Calculations on PbIn2Br6 (R3) with r²SCAN+rVV10 yield a unit cell volume (hexagonal axes, 27 atoms) of 868.9 Å³.